First-principles data

crystal; space group; system; functional; remark; result
intermetallic SrCo₂Ga₉; P6/mmm; -; HSE06; doubtful; density of states within about 0.4 eV of the Fermi level 0.154 states/eV per atom
intermetallic HfZrFeCu; F4̄3m; -; r2SCAN; -; "site moments (Hf) -0.31 μB; site moments (Zr) -0.36 μB; site moments (Fe) 1.66 μB; site moments (Cu) -0.07 μB"
non-crystalline Al₂₁.₈Si₉.₆Zr₅.₅O₆₃; -; -; r2SCAN+rVV10; a learned potential made the glass; "density 3.354 g/cm³; Young's modulus 127.378 GPa; mean coordination of the cations 4.659; mean bond length 1.831 Å; formation energy -3.195 eV/atom"
intermetallic VFe₄Pd₁₅; P4/mmm; -; r2SCAN; -; "field gradient Vzz (V) -1.97 ×10²¹ V/m²; field gradient's asymmetry (V) 0.00; quadrupole coupling size (V) 2.47 MHz; highest NQR line (V) 0.530 MHz"
C₂₆H₂₄MnN₆O₂S₂; P1̄; -; r2SCAN+rVV10; -; "gap slope with pressure -91.0 meV/GPa; calculated gap slope with log volume 1.26 eV; calculated least direct gap slope with log volume 1.22 eV; log moment slope with log volume 0.00; hydrostatic bulk modulus 13.8 GPa"
Ag5Te4; P-1; -; r2SCAN; -; calculated band gap 0.0 eV
film of tetragonal In(110) on hexagonal CdS(112̄0); -; -; r2SCAN+rVV10 with HSE06 band edges; this method failed a lab check: a barrier's change between two metals on one substrate; "electron barrier 0.34 eV; hole barrier 1.85 eV"
Ba3Te2S; P-3m1; holes; HSE06 + spin-orbit coupling; -; "Seebeck coefficient at 300 K (doping 1e+18 per cm³) 414 μV/K; Seebeck coefficient at 300 K (doping 1e+19 per cm³) 226 μV/K; Seebeck coefficient at 300 K (doping 1e+20 per cm³) 91 μV/K; Seebeck coefficient at 300 K (doping 1e+21 per cm³) 36 μV/K"
thallium tantalum fluoride TlTaF₆; Fm3̄m; -; HSE06+BSE; -; "energy of the lowest bright exciton 4.569 eV; refractive index at 589 nm with excitons 1.612"
Cu₂ThZrN₂Se₂; Pmma; -; HSE06; -; calculated band gap 1.6 eV
barium zinc titanium selenide BaZnTiSe₄; P4/nbm; absolute temperature 300 K; r2SCAN+rVV10; -; "frequency below which heat is carried (50%) 33 cm-1; frequency below which heat is carried (90%) 95 cm-1"
C₃₀H₃₂N₂O₈; P1̄; -; HSE06; -; "calculated least direct gap 3.08 eV; calculated band gap with spin-orbit coupling 3.06 eV"
intermetallic RhAl₅; I4/mcm; -; r2SCAN; -; "interband ε2 (0.5 eV) 31; interband ε2 (0.75 eV) 32; interband ε2 (1 eV) 36; interband ε2 (1.25 eV) 33; interband ε2 (1.5 eV) 30; interband ε2 (2 eV) 29"
BaLaCuO₂(BO₃); P4bm; -; HSE06; -; calculated least direct gap 3.53 eV
intermetallic Ru₄IrGa₅; P4/mmm; -; r2SCAN; -; "interband ε2 (3 eV) 12; interband ε2 (5 eV) 6.1"
Be₄Si₃P₂Se₃; P4̄m2; -; HSE06; -; "calculated least direct gap 1.53 eV; calculated band gap with spin-orbit coupling 1.49 eV"